First-principles data

Compound; Space group; Functional; ⟨V_Bader⟩(Sr) [Å^3]; ⟨V_Bader⟩(Pt) [Å^3]; ⟨V_Bader⟩(Sn) [Å^3]
monoclinic Sr₃Pt₂Sn₄; C2/m; r2SCAN; 20.4; 30.9; 31.8